Simulation summary

Compound & Space group & Case & Theory & Cleavage energy Ecl [J m-2] \\
\hline
HfVS2Se2 & Pm & 2D slab, 2 layers thick & rVV10 & 0.45 \\